Simulation summary

Zr2Pd8Si (space group Immm) by DFT (r2SCAN) => reflectance trough wavelength 670 nm, reflectivity at the dip wavelength 48 %
scandium sesquiselenide (space group P-31c) by DFT (r2SCAN) => conduction-band effective mass 1.20 m₀
Ba2AuSe (space group Pmmn), at 300 K by r2SCAN+rVV10 (remark: metallic, and in good metals electrons carry most of the heat; the lattice part leaves out scattering by electrons, so may be too high) => single-grain lattice thermal conductivity κl (a axis, 100 nm grain) 1.8 W m-1 K-1, intragranular κ_lat along the b axis (grain size 100 nm) 2.6 W m-1 K-1, c-axis lattice thermal conductivity of a single 100 nm grain 1.6 W m-1 K-1
CdI2-type nickel(IV) oxide, Li_i by hybrid DFT (HSE06) => transition level ε(+/0) measured from the VBM 2.40 eV, transition level ε(+/0) measured down from the CBM 0.09 eV
Hf5Sn3 (space group P63/mcm) by r2SCAN+rVV10 => magnetic moment 0.0 μB/atom
Ba3Ta2S8 (space group P2/m), electron transport by HSE06 + spin-orbit coupling => Seebeck coefficient S at T = 300 K and doping concentration 1e+18 cm⁻³ -404 μV K⁻¹, Seebeck coefficient S at T = 300 K and doping concentration 1e+19 cm⁻³ -214 μV K⁻¹, Seebeck coefficient S at T = 300 K and doping concentration 1e+20 cm⁻³ -74 μV K⁻¹, Seebeck coefficient S at T = 300 K and doping concentration 1e+21 cm⁻³ -11 μV K⁻¹
TiCo2Be (space group R-3m) by DFT (r2SCAN) => atomic volume 11 Å3/atom
Li2CuAsS4 (space group I-42m) by MACE-MPA-0 (machine-learned potential) => lowest ω_opt(Γ) (< 0 if imaginary) 94.74 cm^-1
LaCo4Zn8 (space group I4/mmm) by DFT (r2SCAN) => shear modulus 36.9 GPa, modulus of elasticity 99.0 GPa, Poisson's ratio ν 0.34, density 7.90 g/cm³, bulk modulus 105 GPa, elastic anisotropy index Aᵁ 2.4
CaAl2 on ZnO (0001) by r2SCAN with HSE06 band edges (remark: this method failed its lab check) => Schottky barrier height for electrons -0.14 eV, Schottky barrier height for holes 2.64 eV
SrLaAgTeS2 (space group Cmcm) by r2SCAN+rVV10 => atomic volume 29 Å3/atom
Na2Mn(CO3)2 (space group R-3) by r2SCAN+U => modulus of the oxygen nuclear quadrupole coupling e²Qq/h 7.81 MHz, highest O NQR frequency 2.07 MHz
Sr3Ga2O6 (space group I4/mmm) by SevenNet-0 (machine-learned potential) => atomic volume 14 Å3/atom
BaGd2PdO5 (space group P4/mbm) by DFT (r2SCAN) => bulk-to-shear modulus ratio 2.16, longitudinal wave speed cL 5.26 km s⁻¹, vt 2.81 km s⁻¹, Debye velocity 3.14 km s⁻¹, θD 385 K, κ_min 1.0 W m-1 K-1
Sc4In2O (101) surface (space group I4/mmm), outermost layer half a layer of ScO, subsurface Sc by DFT (r2SCAN) => outward displacement of the outermost Sc atoms relative to the slab centre -0.01 angstrom, outward displacement of the outermost O atoms relative to the slab centre -0.12 angstrom
CoTcF6 (space group R-3) by r2SCAN+U => Vzz at the Co nucleus 8.98 ×10²¹ V/m², EFG asymmetry (Co) 0.00, modulus of the cobalt nuclear quadrupole coupling e²Qq/h 91.2 MHz, highest Co NQR frequency 19.5 MHz, Vzz at the Tc nucleus -0.34 ×10²¹ V/m², EFG asymmetry (Tc) 0.00